First-principles data

r²SCAN gives LiAlS2 [I-42d] a unit-cell volume of 316.8 Å³, a number of atoms in the cell of 16 and a volume per atom of 19.80 Å³.
r2SCAN+rVV10 gives MnRuSe₂ (manganese ruthenium selenide) [P4̄m2, no. 115] (remark: doubtful) a unit-cell volume (Z = 1) of 82.80 Å³ and a volume per atom of 20.70 Å³.
PET-OMAD-S (machine-learned potential) predicts that Al₆As₅N [P31m, no. 157] has a unit-cell volume (Z = 1) of 241.5 Å³.
r²SCAN predicts that Ag₅Si (silver silicide) [Amm2, no. 38] has a unit-cell volume of 203.0 Å³, a number of atoms in the cell of 12 and a volume per atom of 16.92 Å³.
r²SCAN gives Cu₂InAlS₄ (copper indium aluminum sulfide) [I4̄, no. 82] a unit-cell volume of 315.8 Å³, a number of atoms in the cell of 16 and a volume per atom of 19.74 Å³.
r²SCAN predicts that face-centered cubic Pt has a unit-cell volume of 61.66 Å³ and a number of atoms in the cell of 4.
PBEsol gives intermetallic V₆WPd [Cmmm, no. 65] a unit-cell volume (16 atoms) of 214.6 Å³.
r²SCAN gives InAlGa₂S₆ (indium aluminum gallium sulfide) [Cm, no. 8] a unit-cell volume of 407.3 Å³ and a number of atoms in the cell of 20.
r²SCAN gives intermetallic Sc₂LaCu [P4mm, no. 99] a unit-cell volume (4 atoms) of 97.04 Å³.
PBEsol gives RuNb₂N₃ (ruthenium niobium nitride) [P6̄2m, no. 189] a unit-cell volume (12 atoms) of 124.8 Å³.
r²SCAN gives Zn₃Ta₂O₈ (zinc tantalum oxide) [C2/c, no. 15] a unit-cell volume of 638.0 Å³ and a number of formula units Z of 4.
PBEsol predicts that TaSi₂ (tantalum silicide) [I4/mmm, no. 139] has a unit-cell volume (Z = 2) of 86.34 Å³.
PBEsol gives intermetallic TiRuNiAl [P4mm, no. 99] a unit-cell volume (4 atoms) of 52.50 Å³.
r2SCAN+rVV10 gives Ti₂Se₃Te [R3m, no. 160] a unit-cell volume (hexagonal axes) of 424.5 Å³ and a number of formula units Z of 3.
r²SCAN gives intermetallic SrMgPd [Pnma, no. 62] a unit-cell volume (12 atoms) of 299.6 Å³.
vdW-DF2 gives SrGa₄O₇ (strontium gallium oxide) [C2/c, no. 15] a unit-cell volume (Z = 4) of 742.6 Å³.
r²SCAN gives Y3CmZr4O14 [R-3m] a unit-cell volume (hexagonal axes) of 877.8 Å³, a number of atoms in the cell of 66 and a volume per atom of 13.30 Å³.
LDA gives In₂PSb [C2/m, no. 12] a unit-cell volume of 187.2 Å³ and a number of atoms in the cell of 8.
B3LYP predicts that D03-ordered Fe₃Al has a unit-cell volume of 205.4 Å³, a number of atoms in the cell of 16 and a volume per atom of 12.84 Å³.
HSE06+D3 gives Ga₂As₂HBr [R3m, no. 160] a unit-cell volume (hexagonal axes, Z = 3) of 392.8 Å³.
r²SCAN gives La₃YMn₄Si₄ (lanthanum yttrium manganese silicide) [P4mm, no. 99] a unit-cell volume of 258.0 Å³ and a number of formula units Z of 1.
PBE+U predicts that KMnSO₄ [Pnma, no. 62] has a unit-cell volume (28 atoms) of 478.5 Å³.
r²SCAN predicts that zinc-blende MnTe has a unit-cell volume of 259.7 Å³ and a number of atoms in the cell of 8.
r2SCAN+rVV10 gives intermetallic NbTa₂Ru₃ [Cmmm, no. 65] a unit-cell volume of 189.1 Å³ and a number of formula units Z of 2.
MACE-MPA-0 (machine-learned potential) gives KLiTa₂O₆ (potassium lithium tantalum oxide) [R3, no. 146] a unit-cell volume (hexagonal axes) of 385.6 Å³, a number of formula units Z of 3 and a volume per atom of 12.85 Å³.
PBEsol predicts that CsInCdCl₆ (cesium indium cadmium chloride) [P312, no. 149] has a unit-cell volume of 297.5 Å³, a number of atoms in the cell of 9 and a volume per atom of 33.05 Å³.
WC gives Sn₂Te₅ (tin telluride) [C2/m, no. 12] (remark: doubtful: it relaxed to a cell whose proportions differ from the given one's by over 8%) a unit-cell volume (Z = 2) of 451.1 Å³.
MACE-MPA-0 (machine-learned potential) predicts that Mg₄SnSb (magnesium tin antimonide) [P4/mmm, no. 123] has a unit-cell volume of 158.0 Å³ and a number of formula units Z of 1.
r²SCAN gives intermetallic ScCu₄In [F4̄3m, no. 216] a unit-cell volume (24 atoms) of 345.1 Å³.
PBE+D3(BJ) gives Hf₃ZrSe₈ (hafnium zirconium selenide) [P2/m, no. 10] a unit-cell volume (12 atoms) of 291.1 Å³ and a volume per atom of 24.26 Å³.
optPBE-vdW predicts that La₃Se₄ (lanthanum selenide) [R3̄m, no. 166] has a unit-cell volume (hexagonal axes, Z = 3) of 681.3 Å³.
BEEF-vdW predicts that Hg₃MgS₄ (mercury magnesium sulfide) [Amm2, no. 38] has a unit-cell volume of 425.1 Å³, a number of atoms in the cell of 16 and a volume per atom of 26.57 Å³.